We ran TASK on rhombohedral CsRb3Gd4Te8 [No. 166] and found that its maximum site-projected spin moment is 6.786 μB. We ran DFT (r2SCAN) on Pt2Si on Si(111), with segregated Ti and found that its interfacial energy γ is 0.14 J m-2. When trigonal PmInSnBr6 [No. 163] is calculated with r²SCAN+rVV10, the m_h (∥ ab) is 0.71 m0 and the m*_h,∥c is 1.0 m0. When cubic MgSnTe [No. 216] is calculated with PET-MAD-S 1.6 (machine-learned potential), the lowest ω_opt(Γ) (< 0 if imaginary) is -73.25 cm⁻¹. We ran DFT (r2SCAN) on Ca2Pd4AuSb3 [P-4m2] and found that its Fermi-level DOS including spin-orbit effects is 0.50 per eV per atom. When Cu3Al [Pmmn] is calculated with DFT (r2SCAN), the reflectivity at 555 nm is 70 % and the 555 nm reflectivity contrast between light polarizations is 23 points. We ran hybrid DFT (HSE06) on rhombohedral Mg4MnTa3N8 [No. 166] and found that its calculated E_gap is 0.0 eV. When a (11-20)-oriented surface of trigonal In4N3As [No. 156] (5.5 Å thin film) is calculated with DFT (PBEsol), the specific surface energy is 0.9 J m-2.